Ca2NPSr in Cc by r2SCAN → low-frequency dielectric constant 23.8